Simulation summary

Ag$_3$Sn (No. 187) / DFT (LDA) / cell volume (4 atoms): 71.76 Å³ / volume per atom: 17.94 Å³
Ga$_2$Al$_4$O$_9$ (No. 12) / hybrid DFT (HSE06) / unit-cell volume: 580.2 Å³ / number of formula units Z: 4 / volume per atom: 9.670 Å³
Mg$_5$Tc$_2$N$_8$ (No. 7) / DFT (r2SCAN) / volume of the unit cell: 402.3 Å³ / number of atoms in the cell: 30
KSc$_8$Ta$_8$C$_{12}$Br$_8$ (No. 164) / DFT (r2SCAN) / unit cell volume: 629.4 Å³ / number of formula units Z: 1
Ta$_2$NbCN$_2$ (No. 8) / DFT-PBE / volume of the unit cell (24 atoms): 282.7 Å³ / volume per atom: 11.78 Å³
W$_2$MoS$_2$Se$_2$Te$_2$ (No. 156) / rev-vdW-DF2 / volume of the unit cell (9 atoms): 196.0 Å³
Sr$_2$SiO$_4$ (distrontium silicate) (No. 139) / AM05 / cell volume V: 168.1 Å³ / number of formula units Z: 2
TeO$_3$ (tellurium(VI) oxide) (No. 62) / r2SCAN+rVV10 / volume of the conventional unit cell: 186.2 Å³ / number of formula units Z: 4 / volume per atom: 11.64 Å³
TiTa$_5$C$_6$ (No. 164) / DFT (r2SCAN) / volume of the unit cell (12 atoms): 131.5 Å³
HfTa3Nb4 (I4/mmm) / DFT (r2SCAN) / unit-cell volume: 590.4 Å³ / number of atoms in the cell: 32
β-wolfram / DFT (LDA) / unit cell volume (8 atoms): 125.5 Å³ / volume per atom: 15.68 Å³
RbGaPo2 (C2/c) / DFT (r2SCAN) / cell volume V (Z = 16): 2623 Å³